Calculated properties

crystal  space group  functional  remark  result
HgPbS2  P-6m2, no. 187  rev-vdW-DF2  -  unit cell volume (8 atoms) 260.2 Å³
CsZn2AlTe4  P2/c, no. 13  HSEsol  -  unit cell volume 607.2 Å³; number of atoms in the cell 16; volume per atom 37.95 Å³
HfZrN  Pmn21  DFT (PBE)  -  unit cell volume 95.19 Å³; number of atoms in the cell 6; volume per atom 15.86 Å³
CsScAmSe5  Cmcm, no. 63  r²SCAN+rVV10  -  unit cell volume (Z = 4) 916.2 Å³; volume per atom 28.63 Å³
NaVWO6  P1, no. 1  DFT-LDA  -  unit cell volume 103.0 Å³; number of atoms in the cell 9
Y3Mg  P63/mmc  DFT (r2SCAN)  -  unit cell volume (Z = 2) 245.1 Å³
YCdTl  P63mc, no. 186  DFT (r2SCAN)  -  unit cell volume (6 atoms) 152.9 Å³
GeAs4Te4  P-3m1  r²SCAN+rVV10  -  unit cell volume 231.1 Å³; number of formula units Z 1
La3Zn2  I4/mmm, no. 139  DFT (PBEsol)  -  unit cell volume (Z = 2) 267.6 Å³
Ti2N  Cmcm, no. 63  GFN1-xTB (tight binding)  doubtful: it relaxed to a cell whose proportions differ from the given one's by over 8%  unit cell volume (12 atoms) 145.8 Å³; volume per atom 12.15 Å³
Y2CoRu3  R-3m, no. 166  DFT (r2SCAN)  -  unit cell volume (hexagonal axes) 308.7 Å³; number of formula units Z 3
WN  P63mc, no. 186  SevenNet-0 (machine-learned potential)  -  unit cell volume (Z = 2) 47.78 Å³; volume per atom 11.94 Å³